Computed values

Calculations on C12H13B2N in P-1 with r2SCAN+rVV10 yield a mean electron mass of 9.20 electron masses.
With r2SCAN with spin–orbit coupling, we obtain for positive charge carriers (holes) in SnMg2SiP4 in #82 a highest power factor over relaxation time (with a coefficient of at least 100 microvolt per K, 300 K) of 27 ×10¹⁰ W/(m K² s).
Calculations on ScZrNi2Sb2 in I-42d with r2SCAN yield an electrons per atom (filled shells, Sb 5s) of 1.5, a band centre from the Fermi level (filled shells, Sb 5s) of -11.11 eV, an electrons per atom (filled shells, Sb 5p) of 3.8 and a band centre from the Fermi level (filled shells, Sb 5p) of -4.50 eV.
With PET-OMat-S (machine-learned potential), we obtain for Zn4AgInLa6 in #139 (-1.2% uniaxial strain along [001]) a lowest optical phonon at the zone centre (negative if imaginary) of 28.40 cm⁻¹.
With r2SCAN+rVV10, we obtain for BiMgK in #129 an electron density of states mass of 0.10 m_e, an effective density of conduction states at 300 K of 8.2e+17 per cm³, a distance to the next conduction band of 0.55 eV, a hole mass of 0.53 m_e, a hole density of states mass of 3.8 m_e and an effective density of valence states at 300 K of 1.8e+20 per cm³.
With optB88-vdW, we obtain for alpha-nickel(II) sulfide in #194 an isotropic shear modulus of 15.5 GPa, an isotropic Young's modulus of 44.7 GPa, an isotropic Poisson's ratio of 0.445, an elastic constant C11 of 171 GPa, an elastic constant C12 of 138 GPa and an elastic constant C13 of 98.7 GPa.
With r2SCAN with spin–orbit coupling, we obtain for positive charge carriers (holes) in Sr5Te4S in #139 a highest power factor over relaxation time (300 K) of 3.0 ×10¹⁰ W/(m K² s), a highest power factor over relaxation time (600 K) of 8.9 ×10¹⁰ W/(m K² s) and a highest power factor over relaxation time (900 K) of 17 ×10¹⁰ W/(m K² s).
With r2SCAN with spin–orbit coupling, we obtain for Sn3As2S6 in #147 (remark: The undoped crystal's own electrons and holes change the coefficient by 10 μV/K or more up to 10¹⁸ per cm³ at 600 K and up to 10¹⁹ at 900 K, and the second set's often at heavier doping and lower temperature too. Those values hang on the gap, and on giving electrons and holes the same relaxation time. r2SCAN usually makes a gap too narrow. HSE06 gives these bands a gap of 0.76 eV) a undoped Seebeck coefficient with scattering by density of states (300 K) of 781 μV/K, a undoped Seebeck coefficient with scattering by density of states (600 K) of 384 μV/K and a undoped Seebeck coefficient with scattering by density of states (900 K) of 254 μV/K.
With r2SCAN+rVV10, we obtain for Cu3SbTe4 in Pmn21 a band centre from the Fermi level (filled shells, Te 5s) of -11.81 eV, an electrons per atom (filled shells, Te 5p) of 4.5 and a band centre from the Fermi level (filled shells, Te 5p) of -3.41 eV.
With r2SCAN+U, we obtain for TaMnCa2O6 in #2 an energy of formation of -3.09 eV per atom.
With r2SCAN+rVV10, we obtain for the (001) surface of Rb5GeP3 in Pnma (ending in Rb over P, from the bulk band edges) a surface ionization energy of 2.14 eV.
With r2SCAN+rVV10, we obtain for NpTl3Sb3S8 in #166 a hole mass (in the ab plane) of 0.40 m_e and a hole mass (along c) of 0.46 m_e.